Simulation summary

With r2SCAN+rVV10, we obtain for Sr2GeSe4 (Ama2) a net magnetic moment of 0.00 μB/formula unit.

With r2SCAN+rVV10, we obtain for sodium hexachloroplumbate (Na2PbCl6) (P312) a net magnetic moment of 0.00 μB/formula unit.